Computed values

Task: estimate the r²SCAN+D3(BJ) result for C4H4N6Te5 (P21/c).
Answer: energy of formation 0.11 eV/atom

Q: What does r2SCAN give for Na2NiSe2 (Cmc21)?
A: The energy of formation is -0.88 eV/atom.

Task: estimate the LDA result for HgB2GeO6 (R-3) (remark: doubtful: it includes the strain energy of another functional's geometry).
Answer: energy of formation -2.05 eV/atom

Q: What does r2SCAN give for YIr4Zn8 (I4/mmm)?
A: The energy of formation is -0.39 eV/atom.

Task: estimate the r²SCAN+rVV10 result for AgAsP2Se6 (R-3).
Answer: energy of formation -0.14 eV/atom

Q: What does r²SCAN+rVV10 give for Al4TiO8 (C2/m)?
A: The energy of formation is -3.34 eV/atom.

Task: estimate the r2SCAN result for Nb3CN2 (Amm2).
Answer: energy of formation -1.01 eV/atom

Task: estimate the PBEsol result for Pd9Ni2Te (P4/mmm).
Answer: energy of formation -0.03 eV/atom

Task: estimate the r²SCAN+rVV10 result for TlUH2F8 (P-1).
Answer: energy of formation -2.80 eV/atom

Q: What does r2SCAN give for Zr3WFe8 (R3m)?
A: The energy of formation is -0.07 eV/atom.

Q: What does PBEsol give for Er2CdS4 (Fd-3m)?
A: The energy of formation is -1.70 eV/atom.

Task: estimate the r2SCAN result for AgTaS3 (Cmcm).
Answer: energy of formation -0.80 eV/atom

Q: What does r²SCAN+rVV10 give for C12H33F12N6NaO12Si2 (P-1)?
A: The energy of formation is -1.18 eV/atom.

Q: What does r2SCAN give for AgGa2O2(PO4) (C2/c)?
A: The energy of formation is -1.88 eV/atom.

Q: What does r²SCAN+rVV10 give for C12H9Cl5FeN3P3 (P21/m)?
A: The energy of formation is -0.14 eV/atom.

Q: What does r2SCAN give for Ni3Cd (I4/mmm) (remark: doubtful: it includes the strain energy of another functional's geometry)?
A: The energy of formation is 0.16 eV/atom.